Computed values

* trigonal Cd2KCs3Br8 in P-3m1, no. 164: r2SCAN+rVV10 energy offset between the first and second valence bands 0.00 eV
* monoclinic UTlF5 in P21/c, no. 14: r2SCAN+U mean atoms-in-molecules (AIM) charge on Tl 0.91 e, mean atoms-in-molecules (AIM) charge on U 2.91 e, mean atoms-in-molecules (AIM) charge on F -0.76 e
* rhombohedral W3Te4 in R-3, no. 148: r2SCAN+rVV10 bare Drude plasma energy 1.08 eV, smallest eigenvalue of the unscreened plasma frequency tensor 0.81 eV, solar absorptance αs (opaque) 61 %, T_vis of a 10 nm film 36 %, interband ε2 averaged over 800–2500 nm 16
* LaGe in Cmcm: r²SCAN absorption cross section per unit volume of a small sphere in water from 400 to 700 nm 12 μm²/μm³, absorption cross section per unit volume of a small sphere in water from 700 to 1350 nm 6.1 μm²/μm³
* triclinic AlAuTe2 in P-1, no. 2: HSE computed band-gap energy 1.72 eV
* rhombohedral CrNaSe2 in R3m, no. 160, substitutional As impurity at the Se site (As_Se) (site 2 of 2), 1 of 14 replaced: r²SCAN substitution energy 2.07 eV
* cubic (NH4)2PtCl6 (ammonium chloroplatinate) in Fm-3m, no. 225: r2SCAN+rVV10 B/G ratio 1.90, longitudinal elastic wave velocity (vl) 3.51 km s⁻¹, transverse acoustic velocity 1.95 km s⁻¹, mean acoustic wave velocity 2.17 km s⁻¹, Debye temperature 272 K, κL,min 0.73 W/(m·K)
* orthorhombic calcium silicon nitride, substitutional C impurity at the N site (C_N): the study of a defect (r2SCAN, against HSE06's band edges) formation energy of the defect with the Fermi level at mid-gap, under growth conditions that favour it 1.15 eV